DFT results

ScNiAs₂ (I4/mmm)
functional: r2SCAN meta-GGA
unit cell volume (Z = 4): 262.7 Å³

TiS (P6₃/mmc)
functional: r2SCAN meta-GGA
volume of the unit cell (4 atoms): 59.64 Å³

TbTa₂B₆ (P6/mmm)
functional: DFT (PBE)
unit cell volume: 90.09 Å³
number of atoms in the cell: 9

Mn3Ni6Zn4Sb7 (R3)
functional: r2SCAN meta-GGA
cell volume (hexagonal axes, 60 atoms): 1063 Å³

SrO₃ (P4̄2₁m)
functional: MACE-MPA-0 (machine-learned potential)
unit-cell volume: 107.1 Å³
number of atoms in the cell: 8

MnPdCo3Ni3 (Pm)
functional: DFT (PBEsol)
unit cell volume: 90.15 Å³
number of atoms in the cell: 8

Ga4AlN5 (I-4)
functional: r2SCAN meta-GGA
volume of the unit cell: 223.5 Å³
number of atoms in the cell: 20
volume per atom: 11.18 Å³

MgNiO2 (P4/mmm)
functional: DFT (PBE)
cell volume: 37.44 Å³
number of atoms in the cell: 4